DFT results

- LiNbO2 (0001) on top of TeO2 (101): r²SCAN+rVV10 with HSE06 band edges band offset VBM(LiNbO2) − VBM(TeO2) 3.52 eV, band offset CBM(LiNbO2) − CBM(TeO2) 1.76 eV
- hexagonal CdS (0001)A on top of rhombohedral Ga2O3 (0001): r²SCAN+rVV10 with HSE06 band edges band offset VBM(CdS) − VBM(Ga2O3) 1.46 eV, band offset CBM(CdS) − CBM(Ga2O3) -0.98 eV
- ScAlN2 (010) [wurtzite (10-10)] on top of RbTbS2 (10-11): r²SCAN+rVV10 with HSE06 band edges (remark: 4f levels left out) band offset VBM(ScAlN2) − VBM(RbTbS2) 1.66 eV, band offset CBM(ScAlN2) − CBM(RbTbS2) 2.74 eV
- C2/m Ga4GeO8(201) on F-43m BeS(110): r²SCAN+rVV10 with HSE06 band edges band offset VBM(Ga4GeO8) − VBM(BeS) -1.95 eV, band offset CBM(Ga4GeO8) − CBM(BeS) -1.78 eV
- Fm-3m PbS(110) on Ia-3 Lu2O3(110): r²SCAN+rVV10 with HSE06 band edges band offset VBM(PbS) − VBM(Lu2O3) 2.39 eV
- R-3m LaSb5O12(10-11) on P63mc InN(10-10): r²SCAN+rVV10 with HSE06 band edges band offset VBM(LaSb5O12) − VBM(InN) -0.96 eV, band offset CBM(LaSb5O12) − CBM(InN) 3.06 eV
- Ima2 Sr2In2O5(100) on Fm-3m ThO2(110): r²SCAN+rVV10 with HSE06 band edges band offset VBM(Sr2In2O5) − VBM(ThO2) 0.80 eV, band offset CBM(Sr2In2O5) − CBM(ThO2) -2.94 eV